formula; space group; theory; bulk modulus [GPa]
Sr2CaMgO4; Cmmm, orthorhombic; GGA-PBEsol; 99
Ba3InTe2O9; P-3m1, trigonal; r2SCAN meta-GGA; 135
Ti3Te5; P-1, triclinic; r²SCAN+rVV10; 46
Mg2CdS3; P-3m1, trigonal; r²SCAN+rVV10; 83
SrPtZn2; Pnma, orthorhombic; r2SCAN meta-GGA; 79
NiRhBi2; P-3m1, trigonal; r2SCAN meta-GGA; 112
SrAuP; P-6m2, hexagonal; SevenNet-l3i5 (machine-learned potential); 59
TbCd3; P63/mmc, hexagonal; r2SCAN meta-GGA; 64
HfTiSi; Ima2, orthorhombic; PET-OMat-S (machine-learned potential); 136
CuMnVO4; Cmcm, orthorhombic; r2SCAN meta-GGA; 122
PdCdAs; I4/mmm, tetragonal; r2SCAN meta-GGA; 95
HfZrO; P3m1, trigonal; r2SCAN meta-GGA; 180
Ca2AgAuP2; P-6m2, hexagonal; r2SCAN meta-GGA; 73
Ba2PdAu3; Pmm2, orthorhombic; r2SCAN meta-GGA; 53
Zr6Zn23C; Fm-3m, cubic; r2SCAN meta-GGA; 117
BaSr3Mn4O12; P-6m2, hexagonal; r²SCAN+U; 136